Calculated properties

Compound & Space group & Functional & Result \\
\hline
tetragonal Pb$_2$Cd$_2$SeS$_3$ & I4/mmm & DFT (LDA) & cell volume 362.5 Å³; number of formula units Z 2 \\
rhombohedral NbMnBe$_2$ & R$\bar{3}$m & DFT-PBEsol & volume of the unit cell (hexagonal axes) 401.4 Å³; number of atoms in the cell 36 \\
GeBi2Se2Te2 & R-3m & DFT-PBEsol & volume of the conventional unit cell (hexagonal axes, 21 atoms) 576.5 Å³ \\
monoclinic SnMoSeS$_3$ & Pm & PBE+D3(BJ) & unit cell volume 246.7 Å³; number of atoms in the cell 12 \\
cubic Ca$_3$VSe$_4$ & Pm$\bar{3}$m & DFT-r2SCAN & conventional cell volume 195.0 Å³; number of atoms in the cell 8 \\
orthorhombic Ba$_5$RhAu$_2$ & Pbam & DFT-PBEsol & cell volume 559.4 Å³; number of formula units Z 2; volume per atom 34.97 Å³ \\
trigonal CsYCdCl$_6$ & P312 & MS1 & cell volume V (9 atoms) 326.1 Å³ \\
PdAu & Pm-3m & EAM (force field) & unit cell volume (2 atoms) 32.18 Å³; volume per atom 16.09 Å³ \\